Ir3Al5 (space group P2/m) by HSE06 -> lowest optical phonon at the zone centre (negative if imaginary) 42.61 cm⁻¹
bilayer InTeBr by r²SCAN+rVV10 (remark: this method failed a lab check: normal stiffness) -> normal stiffness 32.6 GPa/nm
2H-molybdenum(IV) sulfide (space group P6₃/mmc, No. 194), pair made of O incorporated on the S sublattice and a Mo-site vacancy (O_S–V_Mo) by r²SCAN -> transition level above valence band (0/-1) -0.03 eV, transition level above valence band (-1/-2) 0.49 eV
AsBBa₃S₇(102) surface (space group Pnma, No. 62), 2 S termination above Ba₂S₂ by r²SCAN+rVV10 -> filled surface states above valence top 1.02 eV, empty surface states below conduction bottom 0.28 eV, tensile surface stress averaged over directions -0.2 N/m
ordered Mg₀.₅Cd₀.₅Te (space group Amm2, No. 38) by r²SCAN+rVV10 -> electron density of states mass 0.19 m_e, effective density of conduction states at 300 K 2e+18 per cm³, distance to the next conduction band 0.38 eV, hole mass 0.72 m_e, hole density of states mass 1.1 m_e, effective density of valence states at 300 K 2.8e+19 per cm³
Ag₂Ca₂Y (space group P4/mbm, No. 127) by r²SCAN -> field gradient Vzz (Ca) -1.41 ×10²¹ V/m², field gradient's asymmetry (Ca) 0.73, quadrupole coupling size (Ca) 1.39 MHz, highest NQR line (Ca) 0.281 MHz, field gradient Vzz (Y) 2.27 ×10²¹ V/m², field gradient's asymmetry (Y) 0.00
Al₄Cu₃Mn (space group P4/mmm, No. 123) by r²SCAN -> bulk modulus 130 GPa
Ir₃La₂Si (space group R-3m, No. 166) by r²SCAN -> states at the Fermi level 0.54 per eV per atom